According to MACE-MPA-0 (machine-learned potential), RuNi3Si8 [Pm-3m] (+0.8% biaxial strain in the (001) plane) has an E(ε) − E(0) of 0.707 meV per atom and a direction-averaged in-plane stress σ_ip (positive for tension) of 1.038 GPa. According to r²SCAN, tetragonal InGa2P3 [No. 119] (biaxial ε_∥ = +1.5%, (001) plane) has an E(ε) − E(0) of 3.679 meV per atom and a direction-averaged in-plane stress σ_ip (positive for tension) of 1.823 GPa. At the r²SCAN level, cubic W3Au [No. 223] (uniaxial strain ε = -0.8% along [111]) shows an E(ε) − E(0) of 0.236 meV per atom and a uniaxial tensile stress (negative in compression) of -0.656 GPa. According to PET-OMat-S (machine-learned potential), chalcopyrite copper gallium diselenide [No. 122] (biaxial ε_∥ = +1%, (100) plane) has an E(ε) − E(0) of 1.001 meV per atom and a direction-averaged in-plane stress σ_ip (positive for tension) of 0.708 GPa. According to SevenNet-0 (machine-learned potential), monoclinic ordered IrSnSe0.5S0.5 [No. 7] (biaxial ε_∥ = -1.2%, (010) plane) has an E(ε) − E(0) of 2.349 meV per atom and a direction-averaged in-plane stress σ_ip (positive for tension) of -1.607 GPa. According to rev-vdW-DF2, orthorhombic PbMgSe2 [No. 59] (applied [010]–[100] shear of +1.5%) has an E(ε) − E(0) of 0.795 meV per atom and a shear stress of 0.586 GPa. At the PBEsol+D3(BJ) level, tetragonal InAl2BN4 [No. 111] (+3% biaxial strain in (001), no Poisson relaxation) shows an E(ε) − E(0) of 26.07 meV per atom and a direction-averaged in-plane stress σ_ip (positive for tension) of 12.77 GPa. According to SG4, Sc2InGaO6 [P-3m1] (-3% uniaxial strain along [0001], other dimensions held) has an E(ε) − E(0) of 9.829 meV per atom and a uniaxial tensile stress (negative in compression) of -8.333 GPa. At the OFR2 level, hexagonal perovskite barium nickelate (uniaxial strain ε = -1% along [0001]) shows an E(ε) − E(0) of 1.080 meV per atom and a uniaxial tensile stress (negative in compression) of -2.521 GPa. According to r²SCAN, GaBr2I [P63/mmc] (-1.5% biaxial strain in the (11-20) plane, other dimensions held) has an E(ε) − E(0) of 2.627 meV per atom and a direction-averaged in-plane stress σ_ip (positive for tension) of -0.711 GPa. At the SCAN+rVV10 level, trigonal InGaAlN3 [No. 156] (biaxial ε_∥ = -1%, (11-20) plane) shows an E(ε) − E(0) of 3.198 meV per atom and a direction-averaged in-plane stress σ_ip (positive for tension) of -3.883 GPa. According to PBEsol+D3(BJ), tetragonal SbGaO2Se [No. 99] (biaxial ε_∥ = +1.5%, (001) plane) has an E(ε) − E(0) of 5.362 meV per atom and a direction-averaged in-plane stress σ_ip (positive for tension) of 3.507 GPa. At the GGA-PBEsol level, Al2CO [P-4m2] (+4.5% biaxial strain in the (001) plane) shows an E(ε) − E(0) of 28.32 meV per atom and a direction-averaged in-plane stress σ_ip (positive for tension) of 9.178 GPa. According to r²SCAN, trigonal NaInSnF6 [No. 149] (+1% biaxial strain in (0001), no Poisson relaxation) has an E(ε) − E(0) of 0.763 meV per atom and a direction-averaged in-plane stress σ_ip (positive for tension) of 0.673 GPa. According to r²SCAN, monoclinic SrInClBr2 [No. 11] (biaxial ε_∥ = -1.2%, (001) plane) has an E(ε) − E(0) of 0.828 meV per atom and a direction-averaged in-plane stress σ_ip (positive for tension) of -0.323 GPa. At the r2SCAN+D3(BJ) level, monoclinic gold monosulfide [No. 12] (biaxial ε_∥ = -1.5%, (100) plane) shows an E(ε) − E(0) of 2.551 meV per atom and a direction-averaged in-plane stress σ_ip (positive for tension) of -1.244 GPa. According to SevenNet-l3i5 (machine-learned potential), Ta2CoAl3 [R-3m] (-0.5% uniaxial strain along [11-20]) has an E(ε) − E(0) of 0.219 meV per atom and a uniaxial tensile stress (negative in compression) of -0.963 GPa. According to MACE-MPA-0 (machine-learned potential), NbW4Mo [C2/m] (-1.5% uniaxial strain along [010]) has an E(ε) − E(0) of 3.709 meV per atom and a uniaxial tensile stress (negative in compression) of -4.859 GPa. At the r²SCAN level, cubic lithium oxide [No. 225] (uniaxial strain ε = +4.5% along [001]) shows an E(ε) − E(0) of 10.49 meV per atom and a uniaxial tensile stress (negative in compression) of 9.282 GPa. According to r²SCAN, spinel cadmium indate [No. 227] (+2% biaxial strain in (110), no Poisson relaxation) has an E(ε) − E(0) of 11.04 meV per atom and a direction-averaged in-plane stress σ_ip (positive for tension) of 6.096 GPa. According to PET-OMAD-S (machine-learned potential), trigonal zinc selenide [No. 156] (biaxial ε_∥ = +2%, (0001) plane) has an E(ε) − E(0) of 6.914 meV per atom and a direction-averaged in-plane stress σ_ip (positive for tension) of 2.399 GPa. According to CHGNet 0.3.0 (machine-learned potential), UOsGa5 [P4/mmm] (+2% biaxial strain in the (100) plane) has an E(ε) − E(0) of 2.929 meV per atom and a direction-averaged in-plane stress σ_ip (positive for tension) of 1.624 GPa. At the LDA level, AlGa2P2Sb [Cm] (-2% biaxial strain in the (100) plane) shows an E(ε) − E(0) of 9.135 meV per atom and a direction-averaged in-plane stress σ_ip (positive for tension) of -3.362 GPa. According to r²SCAN, tetragonal ordered Cd0.25Hg0.25Zn0.5S [No. 111] (applied [110]–[001] shear of +3.6%) has an E(ε) − E(0) of 2.942 meV per atom and a shear stress of 1.169 GPa. According to GFN1-xTB (tight binding), rhombohedral ordered Sn0.6Si0.4 [No. 166] (biaxial ε_∥ = -1%, (0001) plane) has an E(ε) − E(0) of 1.645 meV per atom and a direction-averaged in-plane stress σ_ip (positive for tension) of -0.853 GPa. According to PET-OMAD-S+D3(BJ) (machine-learned potential), tetragonal Bi3S3O2 [No. 139] (uniaxial strain ε = +1.5% along [100]) has an E(ε) − E(0) of 1.088 meV per atom and a uniaxial tensile stress (negative in compression) of 1.191 GPa. According to rigid-ion Morse (force field), orthorhombic ordered Sn0.75Ge0.25O2 [No. 71] (biaxial ε_∥ = -1.6%, (001) plane) has an E(ε) − E(0) of 10.70 meV per atom and a direction-averaged in-plane stress σ_ip (positive for tension) of -9.800 GPa. According to GGA-PBEsol, monoclinic In2B2PAs3 [No. 8] (biaxial ε_∥ = +0.75%, (010) plane) has an E(ε) − E(0) of 1.191 meV per atom and a direction-averaged in-plane stress σ_ip (positive for tension) of 1.359 GPa. According to r²SCAN, tetragonal ordered BeS0.5Te0.5 [No. 122] (+3.6% biaxial strain in (001), no Poisson relaxation) has an E(ε) − E(0) of 23.91 meV per atom and a direction-averaged in-plane stress σ_ip (positive for tension) of 5.433 GPa. At the GGA-PBEsol level, Sr2Pt4AgSb3 [P-4m2] (-4.5% uniaxial strain along [001], other dimensions held) shows an E(ε) − E(0) of 23.41 meV per atom and a uniaxial tensile stress (negative in compression) of -7.648 GPa. At the PET-OMAD-S (machine-learned potential) level, orthorhombic PbGe2Si5 [No. 25] (uniaxial strain ε = -1.2% along [001]) shows an E(ε) − E(0) of 0.756 meV per atom and a uniaxial tensile stress (negative in compression) of -0.847 GPa. According to vdW-DF, wurtzite cadmium selenide [No. 186] (+2% biaxial strain in (10-10), no Poisson relaxation) has an E(ε) − E(0) of 7.194 meV per atom and a direction-averaged in-plane stress σ_ip (positive for tension) of 1.766 GPa.